Simulation summary

Ba2Au3Al4Ge (space group P-4m2, tetragonal) was studied in r²SCAN, where its states at the Fermi level equals 0.52 per eV per atom.
Ba4Zn4N (space group I4/mmm, tetragonal) was studied in r²SCAN, where its unscreened plasma energy of free electrons equals 4.03 eV, its least unscreened plasma energy over polarisations equals 3.83 eV, its lowest plasmon equals 8.91 eV, its plasmonic quality −ε1/ε2 at 633 nm equals 0.12, its sunlight absorbed by an opaque piece equals 49 % and its daylight through a 10 nm film equals 51 %.
BaPtAuIn (space group R3m, rhombohedral) was studied in r²SCAN, where its calculated band gap with spin-orbit coupling equals 0.00 eV.
TlScF6 (space group R-3, rhombohedral) was studied in r²SCAN, where its formation energy equals -3.11 eV per atom.
Within r2SCAN+rVV10, IO2F (space group P212121) is found to have an isochoric specific heat at 298 K of 0.444 J/(g K).
Sr2CoMoO6 (space group P-1, triclinic) was studied in r2SCAN+U, where its distance to the next valence band of its spin equals 0.02 eV.
YNi3Al2 (space group P6/mmm, hexagonal) was studied in r²SCAN, where its permittivity at 633 nm (ε1) equals -4.8 and its permittivity at 633 nm (ε2) equals 9.0.
Y2AgGa2 (space group C2/m, monoclinic) was studied in r²SCAN, where its field gradient Vzz (Ag) equals 7.42 ×10²¹ V/m² and its field gradient's asymmetry (Ag) equals 0.10.
Within r²SCAN, CrRh4CuGa2 (space group P4/mmm, tetragonal) is found to have a states at the Fermi level of 0.38 per eV per atom.
SrMg2ReN4 (space group Pmn21, orthorhombic) was studied in HSE06, where its calculated band gap equals 1.18 eV.
Within HSE06, K2ScTe3O12 (space group R-3m, rhombohedral) is found to have a calculated band gap of 0.00 eV.
Within r²SCAN, Ba2PdGe6 (space group P-3m1) is found to have a states at the Fermi level of 0.26 per eV per atom.
Within r2SCAN with spin–orbit coupling, LaFeGe3 (space group I4mm, tetragonal) is found to have a magnetic anisotropy constant of -0.15 MJ/m³ and a spin magnetisation of 0.14 T.
Within r²SCAN, ZnGa2Se2S2 (space group C2, monoclinic) (remark: signs depend on the cell's orientation) is found to have a piezoelectric strain coefficient (d34) of -0.9 pC/N and a piezoelectric strain coefficient (d36) of -0.5 pC/N.
Within r²SCAN, SrCr3Ga5 (space group P4/nmm) is found to have a formation energy of -0.20 eV per atom.
In experiments on MgAl2O4 (Fd-3m), the thermal conductivity is 14.6 W/(m K) (spinel, 300 K). Within Boltzmann equation in the hybrid HSE06, magnesium aluminate spinel is found to have a share of the lattice thermal conductivity that is tunnelling between modes at 300 K by the Boltzmann equation in HSE06 of 3.47 %, a ratio of the best direction's lattice thermal conductivity to the worst's at 300 K by the Boltzmann equation in HSE06 of 1.00, a lattice thermal conductivity in HSE06 at 300 K in the worst direction of 36.1 W/(m K), a mean width of the phonons, as a share of their frequency, at 300 K by the Boltzmann equation in HSE06 of 0.79 % and a mean lattice thermal conductivity at 300 K by the Boltzmann equation in HSE06 of 36.10 W/(m K).